First-principles data

| Compound | Space group | Case | Method | Remark | Result |
|---|---|---|---|---|---|
| C6H14CuN2O6 | P2_1 | - | r2SCAN+rVV10 | - | electron effective mass m* (in-plane) 40 mₑ; density-of-states mass of conduction electrons 18 mₑ; effective conduction band density of states (300 K) 1.9e+21 cm^-3; separation between the lowest conduction band and the next one of the same spin 2.25 eV; hole effective mass 8.0 mₑ; hole effective mass parallel to the layers 5.3 mₑ |
| Cu2SiS3 | Cmc2_1 | - | DFT-r2SCAN | - | modulus of rigidity 40 GPa; E-modulus 104 GPa |
| PtTiO4 | I4_1md | p-type conduction | r2SCAN + spin-orbit coupling | The undoped crystal's own electrons and holes change the coefficient by 10 μV/K or more up to 10¹⁹ per cm³ at 900 K, and the second set's often at heavier doping and lower temperature too. Those values hang on the gap, and on giving electrons and holes the same relaxation time. r2SCAN usually makes a gap too narrow. HSE06 gives these bands a gap of 2.34 eV | S (900 K, doping 1e+18 cm⁻³) 168 uV/K; S (900 K, doping 1e+19 cm⁻³) 558 uV/K; S (900 K, doping 1e+20 cm⁻³) 379 uV/K; S (900 K, doping 1e+21 cm⁻³) 188 uV/K |
| VAl14 | P42/mnm | - | DFT-r2SCAN | - | product of resistivity and electron mean free path along the least favourable axis 18.7 ×10⁻¹⁶ Ω m² |